Calculated properties

Formula & Symmetry & Case & Functional & Remark & Result \\
\hline
OSb2Sr2Zn2 & No. 194 & - & r2SCAN & - & calculated lowest direct bandgap 1.37 eV; calculated band gap including spin-orbit coupling 0.72 eV \\
BeMgPo2 & No. 115 & - & PBEsol & doubtful: the cell and its end members may not have kept one structure & E_mix (ref. BePo and MgPo, both F-43m) 55.00 meV per atom \\
CrTi2NbN4 & Cm & spins 120° spiral & r2SCAN & - & net magnetization 0.0 μB per atom \\
S5Th2 & No. 60 & O substituting for S, direct coordinates 0 0.75 0.25, Wyckoff symbol 4c & r2SCAN with HSE06 band edges & - & ε(2-/0) − Ev 2.26 eV; Ec − ε(2-/0) 0.47 eV; ε(4-/2-) − Ev 2.39 eV; Ec − ε(4-/2-) 0.35 eV \\
AgAuGa2Te4 & No. 82 & - & HSE06 with spin–orbit coupling & - & thermoelectric power of the undoped crystal parallel to the a axis at 300 K -730 μV/K; thermoelectric power of the undoped crystal parallel to the a axis at 600 K -350 μV/K; thermoelectric power of the undoped crystal parallel to the a axis at 900 K -228 μV/K; intrinsic Scc(300 K) -500 μV/K; intrinsic Scc(600 K) -326 μV/K; intrinsic Scc(900 K) -225 μV/K \\
CuPS & No. 60 & - & r2SCAN & - & formation energy per atom -0.3 eV atom⁻¹ \\
MnNaO6Si2 clinopyroxene & - & - & r2SCAN+U & - & width of the fully spin-polarized energy window below the VBM 1.32 eV; CBM offset between the two spin channels 2.23 eV \\
m-zirconium dioxide & - & Y substituting for Zr neighboring Y substituting for Zr & HSE06 & the host may rearrange around Y_Zr–Y_Zr(+2); the host may rearrange around Y_Zr–Y_Zr(+1) & ε(+/2+) − Ev 0.27 eV; Ec − ε(+/2+) 4.94 eV \\
manganese (Mn) & No. 166 & (0001) in-plane biaxial strain of -2% & MS-B86bl & - & DOS near EF (about ±0.2 eV) 1.279 states/eV per atom; avg. Fermi velocity vF 3.122 10⁵ m/s; E_strained − E_unstrained 17.65 meV per atom; average in-plane stress (tensile positive) -12.79 GPa \\
cubic ZIS & - & - & r2SCAN & - & distance between the nearest zinc and sulfur atoms 2.38 Å; distance between the nearest indium and sulfur atoms 2.62 Å \\
gallium arsenide (GaAs) & - & interstitial K diffusion, q=+1 & RPA+ on HSE06's orbitals & - & energy barrier for migration in three dimensions 1.33 eV \\
beta-tin tungstate & - & - & r2SCAN & - & average self-force constant of Sn 130 N/m; average self-force constant of W 1050 N/m; average self-force constant of O 259 N/m \\
monoclinic Ga2O3(100) covered by orthorhombic Sr2In2O5(100) & - & - & r2SCAN+rVV10 & - & minimum atom–atom distance between film and substrate 1.88 Å \\
AsMgO5V & No. 19 & evaluated at temperature T = 600 K & r2SCAN & - & phononic part of the thermal conductivity for heat flow along the crystallographic a axis 1.1 W/m-K; lattice contribution to the b-axis thermal conductivity 1.1 W/m-K; lattice thermal conductivity along the c axis 1.6 W/m-K \\
Ag2MgSnSe4 & I-42m & (103) surface, ending in Ag over Se and Mg, from the bulk band edges & HSE06 & - & surface ionization potential (IP) 5.9 eV \\
Ba2CrS6Ta & No. 225 & - & r2SCAN & - & volume 22 Å^3/atom \\
Ge7Si25 & No. 1 & In substituting for Ge, 1a site at x = 1.0, y = 0.99, z = 0.25, growth conditions giving the lowest defect formation energy & r2SCAN with HSE06 band edges & - & defect formation energy ΔHD,q (q = 0, EF = EV) 1.58 eV; defect formation energy ΔHD,q (q = -1, EF = EV) 1.61 eV \\
CGeMn2SiY2 & No. 8 & - & r2SCAN & metallic, and in good metals electrons carry most of the heat & Pugh's ratio B/G 1.52; longitudinal sound velocity vL 5.68 km s⁻¹; sound velocity vT (shear mode) 3.36 km s⁻¹; Debye-averaged speed of sound 3.72 km s⁻¹; Debye temperature θD 432 K; minimal lattice thermal conductivity (k_min) 1.0 W/m-K \\
cubic perovskite NdAlO3 & Pm-3m & electrons & HSE06 & - & highest power factor normalised by the relaxation time at 300 K 5.4 ×10¹⁰ W/(m K² s); highest power factor normalised by the relaxation time at 600 K 15 ×10¹⁰ W/(m K² s); highest power factor normalised by the relaxation time at 900 K 27 ×10¹⁰ W/(m K² s) \\
BiFO4S & No. 12 & - & r2SCAN & - & magnitude of CQ(S) 4.33 MHz; highest nuclear quadrupole resonance frequency of sulfur 2.41 MHz; zz component of the F electric-field-gradient tensor in its principal axis system 8.18 ×10²¹ V/m²; F quadrupolar asymmetry parameter ηQ 0.33 \\
Ta3W2Ti & P3m1 & - & PET-MAD-S 1.6 (machine-learned potential) & - & volume 17 Å^3/atom \\
Ge2O6Zr & No. 15 & Ge-on-Zr antisite defect, under the most favorable growth conditions for the defect & r2SCAN with HSE06 band edges & - & defect formation energy ΔHD,q (q = +2, EF = EV) -0.11 eV; defect formation energy ΔHD,q (q = +1, EF = EV) -0.26 eV; defect formation energy ΔHD,q (q = 0, EF = EV) 0.86 eV; defect formation energy ΔHD,q (q = -1, EF = EV) 5.93 eV; defect formation energy ΔHD,q (q = -2, EF = EV) 10.68 eV \\
α-quartz germania & - & Hf substituting for Ge neighboring F substituting for O & r2SCAN & - & binding energy of the complex (positive = bound) for (F(O)-Hf(Ge))^{+} formed from F(O)^{+} + Hf(Ge)^{0} 0.48 eV \\
Cs3La3Se8Zr & No. 166 & - & r2SCAN+rVV10 & - & ⟨V_Bader⟩(Cs) 38.5 Å³; ⟨V_Bader⟩(La) 22.4 Å³; ⟨V_Bader⟩(Zr) 14.0 Å³; ⟨V_Bader⟩(Se) 39.5 Å³ \\